{"formula": "Ba3NiTa2O9", "sg": "P-3m1", "xc": "r²SCAN+U", "electric field gradient Vzz at Ni [×10²¹ V/m²]": 0.059, "EFG asymmetry (Ni)": 0.05, "absolute value of eQV_zz/h at the nickel nucleus [MHz]": 0.232, "highest nuclear quadrupole resonance frequency of nickel [MHz]": 0.116, "electric field gradient Vzz at Ta [×10²¹ V/m²]": 2.83, "EFG asymmetry (Ta)": 0.01}
{"formula": "Al7 Ba2 Mg1", "sg": "#115", "xc": "r2SCAN meta-GGA", "electric field gradient Vzz at Ba [×10²¹ V/m²]": 3.64, "EFG asymmetry (Ba)": 0.86, "absolute value of eQV_zz/h at the barium nucleus [MHz]": 20.8, "highest nuclear quadrupole resonance frequency of barium [MHz]": 11.6, "electric field gradient Vzz at Mg [×10²¹ V/m²]": -1.26, "EFG asymmetry (Mg)": 0.00}
{"formula": "Br6 Na1 Np1 Sn1", "sg": "#163", "xc": "r²SCAN+U", "electric field gradient Vzz at Na [×10²¹ V/m²]": -0.008, "EFG asymmetry (Na)": 0.00, "absolute value of eQV_zz/h at the sodium nucleus [MHz]": 0.020, "highest nuclear quadrupole resonance frequency of sodium [MHz]": 0.010, "electric field gradient Vzz at Sn [×10²¹ V/m²]": 0.50, "EFG asymmetry (Sn)": 0.00}
{"formula": "Ge1 Na3 S3", "sg": "#14", "xc": "r2SCAN meta-GGA", "electric field gradient Vzz at Ge [×10²¹ V/m²]": -5.05, "EFG asymmetry (Ge)": 0.28, "absolute value of eQV_zz/h at the germanium nucleus [MHz]": 23.9, "highest nuclear quadrupole resonance frequency of germanium [MHz]": 3.96}